Computed values

We ran DFT-r2SCAN on PdAg (P2_1/m) and found that its unit-cell volume is 64.18 Å³ and its number of formula units Z is 2.
When CoPdSn4 (P4/mmm) is calculated with MACE-MPA-0 (machine-learned potential), the cell volume V (Z = 1) is 130.7 Å³ and the volume per atom is 21.78 Å³.
When GaVS4 (Cmcm) is calculated with PET-OMAD-S (machine-learned potential), the unit cell volume (Z = 4) is 490.1 Å³.
When AlInB3N5 (Cm) is calculated with DFT-PBEsol, the conventional cell volume (20 atoms) is 164.0 Å³.